Computed values

HSE06 gives a neutral vacancy on the titanium sublattice (VTi) in Ti₂Te (I4/mmm, No. 139) (27-atom cell) a density of states within about 0.4 eV of the Fermi level of 0.549 states/eV per atom.
r2SCAN+rVV10 predicts that MnSbSe₃ (Pnma, No. 62) has a log moment slope with log volume of 0.24 and a hydrostatic bulk modulus of 38.6 GPa.
PBEsol predicts that InGa₂PBi₂ (P3m1, No. 156) has a lowest optical phonon at the zone centre (negative if imaginary) of 20.78 cm⁻¹.
r²SCAN predicts that MnFeGa (P6₃/mmc, No. 194) has a density of 7.57 g/cm³.
PBEsol predicts that cubic double perovskite Ba₂YNbO₆ (+1% uniaxial strain along [111], other dimensions held) has a lowest optical phonon at the zone centre (negative if imaginary) of -98.65 cm⁻¹, a mean electronic relative permittivity of 4.874, a long-wavelength refractive index (mean over directions) of 2.208 and a birefringence (extraordinary less ordinary index) of 0.002.
r2SCAN+rVV10 predicts that Pm-3m FeRh(110) on F-43m TiNiSn(110) (remark: this method failed a lab check: work of separation) has a work of separation of 4.09 J/m².
r²SCAN gives Pr3Si6N11 (P4bm) a hole mass (in the ab plane) of 2.2 m_e and a hole mass (along c) of 0.95 m_e.
r2SCAN+rVV10 predicts that La₄ScTe₅ (R3̄m, No. 166) has a mean Bader charge (La) of 1.48 e, a mean Bader charge (Sc) of 1.53 e and a mean Bader charge (Te) of -1.49 e.
r2SCAN+D3(BJ) gives ZrSn₂S₅Se (P3m1, No. 156) a mean electron mass of 0.64 m_e.
r²SCAN gives ordered Mg₀.₅Hg₀.₅O (C2/c, No. 15) (remark: without LO-TO splitting) a top optical phonon of 639 cm-1.
r²SCAN gives Sr2Eu(AsO4)2 (R-3m) a mean Bader basin volume (Sr) of 16.1 Å³, a mean Bader basin volume (Eu) of 18.5 Å³, a mean Bader basin volume (As) of 7.4 Å³ and a mean Bader basin volume (O) of 14.4 Å³.
r²SCAN gives Ca₂SnO₄ (Imma, No. 74) a rms displacement along one axis at 0 K (Ca) of 0.046 Å, a rms displacement along one axis at 0 K (Sn) of 0.031 Å and a rms displacement along one axis at 0 K (O) of 0.055 Å.